Computed values

Ge3SSeTe (P3m1) by SevenNet-l3i5 (machine-learned potential) (remark: doubtful: it relaxed to a cell whose proportions differ from the given one's by over 8%) -> unit-cell volume (Z = 1) 147.8 Å³, volume per atom 24.63 Å³
RbAuF6 (R-3) by r²SCAN -> cell volume V (hexagonal axes, Z = 3) 382.3 Å³
Zn3Sn4VP16O48 (P2) by r²SCAN -> cell volume V (Z = 1) 955.4 Å³
BaAg2Ge2 (I4/mmm) by PBEsol -> unit cell volume 221.1 Å³, number of atoms in the cell 10, volume per atom 22.11 Å³
bismuth indate (R-3) by SevenNet-0+D3(BJ) (machine-learned potential) -> unit cell volume (hexagonal axes, 30 atoms) 435.6 Å³, volume per atom 14.52 Å³
Hg3AsCl3 (Pm) by GAM -> unit cell volume 229.9 Å³, number of formula units Z 1
potassium hexabromoniobate(IV) (I4/mmm) by r²SCAN+rVV10 -> cell volume (Z = 2) 562.1 Å³
tetragonal zircon BVO by SevenNet-0 (machine-learned potential) -> unit cell volume 357.5 Å³, number of atoms in the cell 24, volume per atom 14.89 Å³
Li2SrSe2 (P-3m1) by r²SCAN -> unit cell volume 116.1 Å³, number of formula units Z 1
GaAlAs2 (Cm) by GFN1-xTB (tight binding) -> cell volume 182.5 Å³, number of formula units Z 2
CrCo5 (P-62m) by r²SCAN (remark: doubtful) -> volume of the conventional unit cell 65.84 Å³, number of atoms in the cell 6
Li2PdZn (F-43m) by r²SCAN -> unit cell volume 220.8 Å³, number of formula units Z 4, volume per atom 13.80 Å³
Ba2Sr3O(O2)4 (C2) by r²SCAN -> cell volume V (Z = 2) 439.0 Å³, volume per atom 15.68 Å³
Zr10Ga4Sn3 (P31m) by r²SCAN -> cell volume V 360.9 Å³, number of formula units Z 1
Ni5Pt3 (Cmmm) by r²SCAN -> unit cell volume 200.8 Å³, number of atoms in the cell 16, volume per atom 12.55 Å³
Mn2Fe3Al3 (I4/mmm) by r²SCAN -> cell volume V (32 atoms) 407.7 Å³, volume per atom 12.74 Å³